Computed values

| formula | symmetry | case | functional | remark | result | measured |
|---|---|---|---|---|---|---|
| K2CdCl4 | I4/mmm | - | PET-OMat-S (machine-learned potential) | - | lowest optical phonon at the zone centre (negative if imaginary) -26.78 cm⁻¹ | - |
| Ge9N8Se2S4 | Pma2 | - | r2SCAN | - | density 4.30 g/cm³; energy above competing phases 44 meV/atom; cohesive energy 4.12 eV/atom | - |
| YSi2NbO8 | I-4 | -0.75% biaxial strain in the (100) plane | PBEsol | doubtful: the k-points may have missed a band edge, or a crossing of bands | mean electron effective mass 4.87 m_e | - |
| AlN | Fm-3m | - | GW (G₀W₀@PBE) | - | calculated band gap 6.04 eV | AlN (2H, P63mc): band gap = 6.2 eV (300 K) |
| Zr2MoAl | Fm-3m | - | PET-OMAD, quasi-harmonic to first order (on a structure that the potential relaxed and DFT didn't) | - | mean linear thermal expansion at 300 K by a learned potential 8.4 10⁻⁶/K; mean linear thermal expansion from 300 to 1000 K by a learned potential 8.8 10⁻⁶/K; mean Grüneisen parameter at 300 K by a learned potential 1.53; thermal expansion along a at 300 K by a learned potential 8.4 10⁻⁶/K; thermal expansion along b at 300 K by a learned potential 8.4 10⁻⁶/K; thermal expansion along c at 300 K by a learned potential 8.4 10⁻⁶/K | - |
| D023 ZrAl3 | - | - | r2SCAN | - | density 4.15 g/cm³; energy above competing phases -70 meV/atom; cohesive energy 4.64 eV/atom; states at Fermi level 0.24 per eV per atom | density = 4.1 g/cm³ (tetragonal) |
| Na4HCl3 | Pm-3m | - | PBE | - | formation energy -1.39 eV/atom | - |
| AuAl5Po8 | P-42m | - | r2SCAN+rVV10 | - | density 7.08 g/cm³; energy above competing phases 54 meV/atom; cohesive energy 3.21 eV/atom | - |